Computed values

compound  symmetry  functional  result
InBi  No. 129  PET-OMAD-S (machine-learned potential)  unit-cell volume 116.1 Å³; number of formula units Z 2; volume per atom 29.03 Å³
hR24-WB3  -  DFT-PBE  unit-cell volume (hexagonal axes, 24 atoms) 205.2 Å³; volume per atom 8.550 Å³